{"formula": "Al₂NiY", "sg": "Cmcm", "xc": "DFT-r2SCAN", "unit cell volume [Å³]": 283.8, "number of formula units Z": 4}
{"formula": "Zr₂SrBaO₆", "sg": "Fm3̄m", "xc": "DFT-PBE", "unit cell volume [Å³]": 593.6, "number of formula units Z": 4}
{"formula": "Au₂MgBa₅", "sg": "I4/mcm", "xc": "DFT-r2SCAN", "unit cell volume [Å³]": 1361, "number of atoms in the cell": 32}
{"formula": "AlScN₂", "sg": "P4/mmm", "xc": "PW91", "unit cell volume [Å³]": 40.76, "number of formula units Z": 1}